Q: What does r2SCAN give for Cu migration by the interstitial mechanism in SiGe in F-43m (ordered zinc-blende, charge 0, unpaired electrons: 1) (remark: At the lowest form or the saddle a carrier is only weakly bound, and spreads over much of the supercell; The lowest form's or the saddle's largest moves, in the smaller cell and then in HSE06, add up to over 0.8 Å, so HSE06's value is less sure)?
A: The migration barrier for 3D diffusion is 0.35 eV.